formula  space group  functional  remark  result
SbTe  Fm$\bar{3}$m  r²SCAN  -  magnetic moment per formula unit 0.00 μB
CsZnInAs$_2$  P4$_2$/mmc  HSE06+D3  -  magnetic moment per formula unit 0.00 μB
Ti2In2N  P63/mmc  r²SCAN  -  magnetic moment 0.00 μB per formula unit
Nb$_5$S$_4$  I4/m  r²SCAN+rVV10  -  magnetic moment 0.00 μB/formula unit
Li$_{12}$HgCd$_5$S$_{12}$  C2  r²SCAN+rVV10  -  net magnetic moment 0.00 μB per formula unit
Ir$_3$PtNi$_2$  P3m1  r²SCAN  another spin order may be lower  total spin moment 2.18 μB/formula unit
orthorhombic VWPt₂  #65  r²SCAN  -  magnetic moment 0.00 μB/formula unit
Dy$_3$U$_2$Ru$_4$  I4/mmm  r²SCAN  4f moments left out  total magnetic moment 2.31 μB/formula unit
CoFe$_2$TcO$_6$  R32  r²SCAN+U  -  magnetic moment 0.00 μB per formula unit
MnTaO$_4$  I4$_1$md  r²SCAN  -  total magnetic moment per formula unit 4.00 μB
Mn4Pd3Ni  P4/mmm  HSE06  another spin order may be lower  total magnetic moment per formula unit 19.08 μB
BaRhCd  Pnma  r²SCAN  -  magnetic moment 0.00 μB per formula unit
AgCuSe$_4$  P2$_1$/m  rev-vdW-DF2  -  net moment per formula unit 0.00 μB
Cs$_2$HgPb  Cmcm  HSE06  -  magnetic moment 0.00 μB per formula unit
Li$_5$RuO$_4$  C2/m  r²SCAN  -  magnetic moment 0.00 μB per formula unit
Pt$_5$GeP  P4/mmm  r²SCAN  -  magnetic moment per formula unit 0.00 μB
K2MgTe2  Ibam  r²SCAN  -  total magnetization 0.00 μB per formula unit
KCu$_4$Te$_3$  P4/mmm  r²SCAN+rVV10  -  total spin moment 0.00 μB/formula unit
Fe3Ni  P4/mmm  r²SCAN  -  magnetic moment 9.03 μB per formula unit
LaPdBi2  P21/m  r²SCAN+rVV10  -  total spin moment 0.00 μB/formula unit
Sr2HgCrS4  P4/mmm  PBEsol  -  magnetic moment 0.00 μB/formula unit
KCrH3  Pm-3m  PBEsol  -  magnetic moment 4.0 μB/formula unit
Ba$_2$UVS$_6$  Fm$\bar{3}$m  r²SCAN  -  magnetic moment per formula unit 3.0 μB
CePtCd  P$\bar{6}$2m  r²SCAN  -  total spin moment 1.14 μB per formula unit